Task: estimate the r²SCAN result for LiNa3P2O7 in C222_1.
Answer: hole mass (along c) 7.1 m_e, hole mass (along a) 11 m_e and hole mass (along b) 16 m_e

Task: estimate the r2SCAN+rVV10 result for H14SiC4N2F6 in P-1.
Answer: hole mass (at 5° from a) 5.8 m_e, hole mass (at 15° from [01−1]) 8.1 m_e and hole mass (at 21° from [1−1−1]) 14 m_e

Q: What does r²SCAN give for HgCaP2O7 in P-1?
A: The hole mass (at 10° from b) is 1.5 m_e, the hole mass (at 16° from the normal to the bc plane) is 6.9 m_e and the hole mass (at 13° from the normal to the ab plane) is 12 m_e.

Q: What does r²SCAN give for IrAcF7 in P2_1?
A: The hole mass (along b) is 8.6 m_e.

Task: estimate the r²SCAN result for HgPbP14 in Pnma.
Answer: hole mass (along b) 0.90 m_e, hole mass (along c) 1.1 m_e and hole mass (along a) 2.5 m_e

Q: What does r²SCAN give for CaP7 in P2_1/c?
A: The hole mass (at 5° from c) is 2.7 m_e and the hole mass (across that direction) is 0.96 m_e.

Q: What does r2SCAN+rVV10 give for VLiCs2Se4 in Fddd?
A: The hole mass (along a) is 1.1 m_e, the hole mass (along b) is 2.0 m_e and the hole mass (along c) is 3.9 m_e.

Task: estimate the r²SCAN result for FrAgF3 in I4/mcm.
Answer: hole mass (in the ab plane) 0.95 m_e and hole mass (along c) 19 m_e